Simulation summary

Compound & Symmetry & Theory & Result \\
\hline
WHg7As8P8 & P1 & r2SCAN+rVV10 & cell volume (24 atoms) 565.0 Å³; volume per atom 23.54 Å³ \\
intermetallic Zr$_2$ZnGa$_5$ & I4/mmm & r2SCAN & unit cell volume 537.6 Å³; number of formula units Z 4 \\
La2InSi & P4/mmm & r2SCAN+D3(BJ) & unit cell volume (Z = 1) 109.6 Å³; volume per atom 27.39 Å³ \\
nickel niobium oxide NiNbO$_4$ & P2/c & CHGNet 0.3.0 (machine-learned potential) & cell volume V 134.6 Å³; number of atoms in the cell 12 \\
tungsten titanium oxide WTiO$_4$ & Pmn2$_1$ & PBEsol & unit cell volume (12 atoms) 129.1 Å³ \\
C$_{12}$Cl$_8$N$_4$O$_2$ & C2/m & r2SCAN+D4 & unit cell volume (Z = 2) 826.1 Å³ \\
RbLi2As & Fm-3m & PET-MAD-S 1.6 (machine-learned potential) & volume of the conventional unit cell (Z = 4) 348.4 Å³ \\
indium gallium aluminum oxide In$_2$GaAlO$_6$ & P$\bar{6}$m2 & PET-OMat-S (machine-learned potential) & unit-cell volume 116.3 Å³; number of formula units Z 1; volume per atom 11.63 Å³ \\